Computed values

We ran r2SCAN meta-GGA on the Sb–vacancy pair moving on the Si sublattice in 4H-carborundum (2- charge state, unpaired electrons: 1) and found that its migration energy barrier E_mig (for transport at least along [1 2 0]) is 2.83 eV, its highest saddle-point energy for solute jumps is 1.46 eV and its upper-bound estimate of the three-dimensional migration energy barrier is 3.81 eV.